InGaAl2Sb4 [No. 121] / SevenNet-0 (machine-learned potential) / volume of the unit cell 507.5 Å³ / number of atoms in the cell 16
MgCdAl2In2S8 [No. 44] / DFT-PBE / conventional cell volume 600.8 Å³ / number of formula units Z 2 / volume per atom 21.46 Å³
GaAl3PSb2As [Pm] / DFT (LDA) / unit-cell volume 195.4 Å³ / number of formula units Z 1
Zn3SeTe2 [No. 156] / DFT-PBEsol / conventional cell volume 156.2 Å³ / number of atoms in the cell 6
Ti2GaAl [No. 65] / DFT-PBE / cell volume 128.1 Å³ / number of formula units Z 2 / volume per atom 16.02 Å³
SrZnSeO5 [No. 15] / DFT-PBEsol / cell volume V (32 atoms) 391.4 Å³ / volume per atom 12.23 Å³
Ta2Nb6O [No. 139] / DFT-r2SCAN / unit-cell volume (18 atoms) 303.7 Å³
Ta5Pd2 [No. 139] / EAM (force field) / unit-cell volume 245.3 Å³ / number of atoms in the cell 14 / volume per atom 17.52 Å³
PdSb2S4 [No. 14] / r2SCAN+rVV10 / unit-cell volume (14 atoms) 324.8 Å³ / volume per atom 23.20 Å³
Ti5Ge [Cmmm] / DFT-r2SCAN / cell volume (Z = 2) 198.7 Å³ / volume per atom 16.56 Å³
Y4Ni2CdSn [No. 140] / BEEF-vdW / volume of the unit cell (32 atoms) 781.1 Å³ / volume per atom 24.41 Å³
Zr5ScSn2 [No. 139] / rMS-RPBEl / unit cell volume (Z = 2) 356.2 Å³ / volume per atom 22.26 Å³